Computed values

PET-OMat-S (machine-learned potential) predicts that TiRu6Al5 in Cmmm has a conventional cell volume (Z = 2) of 330.3 Å³ and a volume per atom of 13.76 Å³.

BEEF-vdW gives monoclinic ZrPt2S2Se4 in Cm, #8 a conventional cell volume of 440.8 Å³ and a number of atoms in the cell of 18.

r2SCAN meta-GGA predicts that orthorhombic Y4MnN5 (yttrium manganese nitride) in Pmmm, #47 has a conventional cell volume of 272.8 Å³, a number of atoms in the cell of 20 and a volume per atom of 13.64 Å³.

GGA-PBEsol predicts that hcp terbium has a conventional cell volume of 60.94 Å³ and a number of atoms in the cell of 2.

r2SCAN+rVV10 gives hexagonal K3Na2LiSb2 (potassium sodium lithium antimonide) in P6_3/mmc, #194 a conventional cell volume of 568.5 Å³ and a number of formula units Z of 2.

DFT-LDA predicts that C15 ScAl2 in Fd-3m has a conventional cell volume of 412.8 Å³ and a number of formula units Z of 8.

r2SCAN meta-GGA gives Cs3RbLi2In2Cl12 in R3m a conventional cell volume (hexagonal axes) of 1670 Å³ and a number of atoms in the cell of 60.

revTPSS gives rhombohedral rhenium trichloride in R-3m, #166 (remark: it relaxed far from the starting structure) a conventional cell volume (hexagonal axes, 72 atoms) of 2529 Å³ and a volume per atom of 35.13 Å³.

r2SCAN+U gives monoclinic Ni3Cr2O6 (nickel chromium oxide) in C2/m, #12 a conventional cell volume of 213.8 Å³ and a number of formula units Z of 2.

r2SCAN meta-GGA predicts that tetragonal intermetallic La2AuZn7 in P-4m2, #115 has a conventional cell volume (Z = 1) of 196.7 Å³.

r2SCAN+rVV10 gives monoclinic MoSn3As6 (molybdenum tin arsenide) in P2_1, #4 a conventional cell volume (80 atoms) of 1741 Å³ and a volume per atom of 21.76 Å³.

PET-OMAD-S (machine-learned potential) predicts that cubic Sn3SiGe4 in P-43m, #215 has a conventional cell volume of 212.1 Å³, a number of formula units Z of 1 and a volume per atom of 26.51 Å³.